{"compound": "YbSiN2", "space_group": "I-42d", "method": "r2SCAN", "net moment per formula unit [μB]": 0.00}
{"compound": "tetragonal WVO₅", "space_group": "I4mm, #107", "method": "r2SCAN", "remark": "doubtful; another spin order may be lower", "net moment per formula unit [μB]": 0.98}
{"compound": "rhombohedral TiCrSiN", "space_group": "R3m, #160", "method": "r2SCAN+rVV10", "remark": "another spin order may be lower", "net moment per formula unit [μB]": 2.31}
{"compound": "BaPtAl6", "space_group": "Imm2", "method": "r2SCAN", "net moment per formula unit [μB]": 0.00}
{"compound": "orthorhombic CoFeO₄", "space_group": "Imm2, #44", "method": "r2SCAN", "remark": "another spin order may be lower", "net moment per formula unit [μB]": 0.93}
{"compound": "trigonal Zr₅HgBa₂₄O₃₆", "space_group": "P3̄, #147", "method": "r2SCAN0", "net moment per formula unit [μB]": 2.00}
{"compound": "RhCoRu2Ni2", "space_group": "Cm", "method": "MS-PBEl", "remark": "another spin order may be lower", "net moment per formula unit [μB]": 2.89}
{"compound": "monoclinic Nb₂O₂Cl₃F", "space_group": "C2, #5", "method": "r2SCAN+rVV10", "net moment per formula unit [μB]": 0.00}
{"compound": "tetragonal GaLiSiS₄", "space_group": "I4̄, #82", "method": "HSEsol", "net moment per formula unit [μB]": 0.00}
{"compound": "trigonal MoW₂VS₈", "space_group": "P3m1, #156", "method": "PBE", "remark": "another spin order may be lower", "net moment per formula unit [μB]": 0.80}
{"compound": "NaCl-type dysprosium monophosphide", "method": "r2SCAN", "remark": "4f moments left out", "net moment per formula unit [μB]": 0.00}
{"compound": "monoclinic MnCoBO₅", "space_group": "P2₁/c, #14", "method": "r2SCAN", "net moment per formula unit [μB]": 0.00}
{"compound": "monoclinic Au₃PbO₆", "space_group": "C2/m, #12", "method": "r2SCAN", "remark": "the magnetic order is undecided", "net moment per formula unit [μB]": 0.81}
{"compound": "hexagonal Ga₃Ti₅Zr", "space_group": "P6₃/mcm, #193", "method": "r2SCAN", "net moment per formula unit [μB]": 0.00}
{"compound": "trigonal Hf₃O₈Te", "space_group": "P3̄, #147", "method": "r2SCAN", "net moment per formula unit [μB]": 0.00}
{"compound": "hexagonal OsRuBaO₆", "space_group": "P6̄c2, #188", "method": "r2SCAN", "net moment per formula unit [μB]": 0.00}
{"compound": "tetragonal Zn₂Cu₄MnMg", "space_group": "P4/mmm, #123", "method": "r2SCAN", "net moment per formula unit [μB]": 0.00}
{"compound": "monoclinic In₃Cs₂Sb₃Te", "space_group": "Cm, #8", "method": "r2SCAN+rVV10", "net moment per formula unit [μB]": 0.00}
{"compound": "trigonal CeLi₂N₂", "space_group": "P3̄m1, #164", "method": "r2SCAN", "net moment per formula unit [μB]": 0.00}
{"compound": "monoclinic RuNi₂Ca₄C₅", "space_group": "C2/m, #12", "method": "r2SCAN", "net moment per formula unit [μB]": 0.30}
{"compound": "α-sodium aluminum dioxide", "space_group": "R3̄m, #166", "method": "r2SCANh", "net moment per formula unit [μB]": 0.00}
{"compound": "L12 Ni₃Fe", "space_group": "Pm3̄m, #221", "method": "r2SCAN", "net moment per formula unit [μB]": 5.31}